DFT results

Task: estimate the r2SCAN+rVV10 result for NaCu2TaS4 (P-42m).
Answer: magnetic moment 0.00 μB per formula unit

Task: estimate the DFT (r2SCAN) result for Ra6Bi2O11 (I-4).
Answer: net moment 0.00 μB per formula unit

Task: estimate the DFT (r2SCAN) result for BaHg2F6 (I4/mmm).
Answer: net magnetic moment 0.00 μB/formula unit

Task: estimate the r2SCAN+rVV10 result for Mn5AgAs2 (P2/c).
Answer: net magnetic moment 0.00 μB/formula unit